DFT results

* Ag2Tl2S3Se [C2]: r²SCAN unit-cell volume 424.5 Å³, number of formula units Z 2
* LuNa₃Cl₆ [R3]: r²SCAN unit-cell volume (hexagonal axes, Z = 3) 765.1 Å³
* Fe₃TiB₄ [Pm]: MACE-MPA-0 (machine-learned potential) cell volume V (8 atoms) 67.48 Å³, volume per atom 8.435 Å³
* RhHfLiSi [F4̄3m]: r²SCAN unit-cell volume 228.7 Å³, number of formula units Z 4
* LiSi₂P₃ [Imm2]: SCAN+rVV10 volume of the unit cell (Z = 2) 224.5 Å³, volume per atom 18.71 Å³
* Al₂Ta₃HfC₂ [P3m1]: PBEsol cell volume V 116.5 Å³, number of atoms in the cell 8
* ReMoW₂Se₈ [Pm]: PBE+D3(BJ) unit cell volume 243.1 Å³, number of formula units Z 1
* GeSiF₈ [P4̄2₁m]: r²SCAN+D4 unit-cell volume 299.8 Å³, number of atoms in the cell 20, volume per atom 14.99 Å³